Within r2SCAN, Cu8 Ga2 Si1 (space group C2/m) is found to have an E_above_hull of 33 meV per atom, an E_coh of 3.84 eV per atom, a DOS(EF) of 0.25 per eV per atom, a band value of the electronic specific heat coefficient of 6.5 mJ/(mol K²) and a ρ of 8.46 g/cc.
Ge2 Ru2 Zr1 (space group I4/mmm) was studied in PBEsol+DMFT, where its electronic specific heat coefficient equals 4.485 mJ/(mol K²).
Within r2SCAN, Al3 C3 Ta4 Zr2 (space group C2/c) is found to have an E_above_hull of 0.0 meV per atom, an E_coh of 7.10 eV per atom, a DOS(EF) of 0.35 per eV per atom, a band value of the electronic specific heat coefficient of 9.8 mJ/(mol K²), a ρ of 9.38 g/cc and an E_form (SOC) of -0.705 eV per atom.
Au2 Ni3 Pd1 Zn2 (space group Fmmm) was studied in PBEsol+DMFT, where its electronic specific heat coefficient equals 45.312 mJ/(mol K²).